Calculated properties

- Ba4Si23 [Pm-3n]: r2SCAN conventional cell volume 1110 Å³, number of atoms in the cell 54
- CoSn [C2/m]: PBEsol conventional cell volume (16 atoms) 253.7 Å³, volume per atom 15.86 Å³
- AgBi2Y [P4/nmm]: r2SCAN+rVV10 conventional cell volume (8 atoms) 207.6 Å³, volume per atom 25.95 Å³
- Nb2ScSi [P4/mmm]: HSE06 conventional cell volume (4 atoms) 69.22 Å³
- GeS2 [I-42d]: PET-OMat-S (machine-learned potential) conventional cell volume (12 atoms) 306.8 Å³
- Al3N4Y [Cm]: r2SCAN conventional cell volume (16 atoms) 195.5 Å³
- ε-MoO3: rVV10 conventional cell volume 103.3 Å³, number of formula units Z 2
- S2SeSr3 [P-3m1]: r2SCAN conventional cell volume (Z = 1) 172.3 Å³
- C3InN6Sc [Cm]: PET-OMat-S (machine-learned potential) conventional cell volume (Z = 2) 264.8 Å³, volume per atom 12.04 Å³
- Ge2HfO8Zr [I-4m2]: LDA conventional cell volume 276.6 Å³, number of atoms in the cell 24
- PPd6Y2 [Fm-3m]: r2SCAN conventional cell volume (Z = 4) 630.4 Å³
- AgNb3 [C2/m]: r2SCAN conventional cell volume 856.8 Å³, number of atoms in the cell 48, volume per atom 17.85 Å³
- Bi3S6Sc [P2_1/m]: r2SCAN conventional cell volume (Z = 2) 474.2 Å³
- HgSe2Zn [P3m1]: PBEsol conventional cell volume 204.0 Å³, number of formula units Z 2
- B2 AgMg [Pm-3m]: r2SCAN conventional cell volume (2 atoms) 36.06 Å³, volume per atom 18.03 Å³
- Al3GaInSb5 [Cm]: rev-vdW-DF2 conventional cell volume 626.0 Å³, number of formula units Z 2
- YGe2 [Fddd]: BEEF-vdW conventional cell volume (Z = 8) 532.8 Å³
- Br8Ga2PbU [P2/m]: r2SCAN+U conventional cell volume (12 atoms) 443.8 Å³
- AlIn4P3Sb2 [Cm]: r2SCAN+D3(BJ) conventional cell volume 551.9 Å³, number of atoms in the cell 20
- Cu3Pd3Sn2 [P-6m2]: PBE conventional cell volume (8 atoms) 128.5 Å³
- Ge6Mn4Rh7 [Im-3m]: r2SCAN conventional cell volume (Z = 2) 510.0 Å³
- Cs2CoO3 [C2/m]: r2SCAN+U conventional cell volume (Z = 4) 527.0 Å³
- Ga5In2Sb7 [R3m]: PBEsol conventional cell volume (hexagonal axes, 42 atoms) 1272 Å³
- FeZr3 [Pnma]: PBEsol conventional cell volume 309.8 Å³, number of atoms in the cell 16